Computed values

* Ni$_{2}$PdGa$_{2}$ in P4/mbm: DFT (r2SCAN) 4p orbital population per Ga atom (occupied states) 2.4, Ga 4p-band center vs. E$_{F}$ (occupied states) -4.10 eV
* C5H10Ag2N4S2 in P2/c: r2SCAN+rVV10 4d orbital population per Ag atom (occupied states) 9.8, VBM-referenced center of mass of the occupied Ag 4d partial DOS -2.46 eV, 2p orbital population per C atom (occupied states) 2.6, VBM-referenced center of mass of the occupied C 2p partial DOS -5.20 eV, 2p orbital population per N atom (occupied states) 3.9, VBM-referenced center of mass of the occupied N 2p partial DOS -4.96 eV
* La$_{2}$IrSn$_{4}$ in Amm2: DFT (r2SCAN) 5s orbital population per Sn atom (occupied states) 1.4, Sn 5s-band center vs. E$_{F}$ (occupied states) -7.40 eV, 5p orbital population per Sn atom (occupied states) 2.6, Sn 5p-band center vs. E$_{F}$ (occupied states) -2.52 eV
* Sr$_{4}$Al$_{6}$O$_{12}$Se in I-43m: DFT (r2SCAN) 3p orbital population per Al atom (occupied states) 0.7, VBM-referenced center of mass of the occupied Al 3p partial DOS -3.64 eV, 2p orbital population per O atom (occupied states) 5.3, VBM-referenced center of mass of the occupied O 2p partial DOS -2.72 eV, 4p orbital population per Se atom (occupied states) 5.4, VBM-referenced center of mass of the occupied Se 4p partial DOS -0.04 eV